DFT results

Am3TaO6 (space group P21/c) by r2SCAN meta-GGA => energy above hull 0.0 meV/atom, cohesive energy 6.33 eV/atom, density 11.46 g/cm³, formation energy with spin-orbit coupling -3.143 eV/atom
film of hexagonal ZrB2(11-20) on orthorhombic ZrGe2(010) by r2SCAN+rVV10 => work of separation 3.34 J/m², shortest distance across 2.15 Å, contact potential -1.29 eV
CoO8Pu2Zn (space group Cmmm, orthorhombic) by r2SCAN+U => formation energy -2.33 eV/atom
half-Heusler AsHfIr by r2SCAN meta-GGA => formation energy -1.04 eV/atom